| Formula | Space group | System | Theory | Remark | Result | experimental value |
|---|---|---|---|---|---|---|
| Cd2MgS3 | No. 44 | N(S) center, 2b site (0, 0.5, 0.27), under growth conditions most favorable to the defect | r2SCAN with HSE06 band edges | further charges may be stable | formation energy (EF = Eg/2) 2.78 eV | - |
| CoRbS3Ti | No. 11 | - | r²SCAN | - | formation energy from the elements -1.29 eV per atom | - |
| IrO2 | P42/mnm | -2% uniaxial strain along [100] | r²SCAN | - | unit-cell edge length c 3.166 Å; mass per unit volume 11.74 g/cm³; mean distance to the closest neighbouring atom 1.956 Å; minimum first-shell coordination distance d_min of O 1.956 Å; longest O bond length in the first coordination shell 1.993 Å; mean lateral strain ε_lat 0.843 % | unstrained IrO2 (C4 (rutile) type, P42/mnm): a = 4.5, c = 3.15 Å; unstrained IrO2 (tetragonal, P42/mnm): density 11.72 g/cm³ |
| Cu2HfMnS4 | No. 121 | +1% biaxial strain parallel to (010) | GGA-PBEsol | - | magnetization M 0.00 μ_B/atom | - |
| GeO5Sc2 | No. 15 | - | r²SCAN | - | wavenumber of the most intense Raman band 853 cm-1; percentage contribution of the strongest mode to the total integrated Raman intensity 12; scattering efficiency of the strongest Raman-active phonon 61 ×10⁻⁹ per cm per sr; spectrally integrated Raman efficiency (all bands) 520 ×10⁻⁹ per cm per sr; average electronic dielectric constant 3.77 | - |
| Ba4CuRh | No. 10 | - | r2SCAN+rVV10 | - | elastic modulus c46 -2.3 GPa | - |
| HgGa2Po4 | I-4 | - | HSE | - | calculated direct band gap 0.36 eV; calculated energy gap including spin-orbit interaction 0.00 eV | - |
| NpS4ScTl2 | No. 10 | - | r2SCAN+rVV10 shifted to the HSE06 gap | - | nb(589 nm) 2.95; index of refraction at 589 nm almost perpendicular to the ab-plane 3.16; refractive index for 589 nm light polarised at an angle of 7° to the a-axis 3.68 | - |